Computed values

r²SCAN shifted to the HSE06 gap gives BaPdIrO6 in P312 a refractive index at 589 nm (across c) of 3.20 and a refractive index at 589 nm (along c) of 2.84.
r²SCAN+rVV10 predicts that Ba2InGaS5 in Cmc21 has an isochoric specific heat at 298 K of 0.337 J/(g K).
MACE-MPA-0 (machine-learned potential) predicts that BiNi2GaO6 in R3 has a volume of 11 Å³/atom.
HSE06+D3 predicts that Cs2LiGaAs2 in Pmma has a computed band gap of 0.3 eV.
r2SCAN predicts that ThCoSi3 in I4mm has an interband ε2 (3 eV) of 20 and an interband ε2 (5 eV) of 12.
PBEsol, at the ground state's structure predicts that SrCa2AlO4F in I4/mcm (site: Sr) has an estimated depth of Ce³⁺'s 5d level below the conduction band of 0.38 eV.
r2SCAN gives CaPtIrO6 in P-31c an energy above hull of 11 meV/atom, a cohesive energy of 4.86 eV/atom, a density of 7.48 g/cm³ and a formation energy with spin-orbit coupling of -1.337 eV/atom.
HSE06 predicts that BaPdPtSb2 in I4/mmm has a computed band gap with spin-orbit coupling of 0.00 eV.
r2SCAN gives NiB3 in I4/mmm a formation energy of 0.2 eV/atom.
HSE06 gives La2FeAlO6 in R-3 a computed band gap of 3.7 eV.
r2SCAN predicts that NbRu2Cu in P4/mmm has an electrons per atom (filled shells, Nb 4d) of 4.1, a band centre from the Fermi level (filled shells, Nb 4d) of -3.11 eV, an electrons per atom (filled shells, Ru 4d) of 7.3, a band centre from the Fermi level (filled shells, Ru 4d) of -2.62 eV, an electrons per atom (filled shells, Cu 3d) of 9.6 and a band centre from the Fermi level (filled shells, Cu 3d) of -3.34 eV.
r²SCAN with HSE06 band edges predicts that a substitutional nitrogen impurity at the oxygen site in CaFe2O4-type BaLa2O4 (4c (0.29, 0.25, 0.82)) has a zero phonon line (electron capture at charge 0) of 2.38 eV, a relaxation energy (electron capture at charge 0) of 0.95 eV, a mean phonon energy (electron capture at charge 0) of 43 meV and an emission peak if radiative (electron capture at charge 0) of 1.44 eV.
HSE06 with spin–orbit coupling predicts that conduction electrons in double perovskite Cs2KScCl6 has a Seebeck coefficient at 300 K (doping 1e+18 per cm³) of -744 μV/K, a Seebeck coefficient at 300 K (doping 1e+19 per cm³) of -546 μV/K, a Seebeck coefficient at 300 K (doping 1e+20 per cm³) of -347 μV/K and a Seebeck coefficient at 300 K (doping 1e+21 per cm³) of -148 μV/K.
r²SCAN+rVV10 gives MoCuGeP3 in P3m1 a shear modulus of 59 GPa and a Young's modulus of 152 GPa.
PBEsol predicts that CdHgZn2S4 in R3m (remark: doubtful) has a mean electronic relative permittivity of 7.413, a mean lattice thermal conductivity at 300 K of 2.132 W/(m K), a lattice thermal conductivity across the c axis at 300 K of 2.633 W/(m K), a lattice thermal conductivity along the c axis at 300 K of 1.132 W/(m K), a mean lattice thermal conductivity at 300 K with a single isotope of each element of 2.174 W/(m K) and a long-wavelength refractive index (mean over directions) of 2.723.
r2SCAN gives Ba2Lu2O5 in Ima2 a volume of 18 Å³/atom.